Simulation summary

r²SCAN+rVV10 predicts that Sr2LaGaSe5 (Cmc21) has a mean electron mass of 0.27 electron masses.
r2SCAN meta-GGA gives Sr2PtIrO6 (C2/m) a mean electron mass of 7.40 electron masses.